DFT results

According to r²SCAN, MnAmS<sub>3</sub> (Pnma) has a unit cell volume of 381.6 Å³, a number of atoms in the cell of 20 and a volume per atom of 19.08 Å³.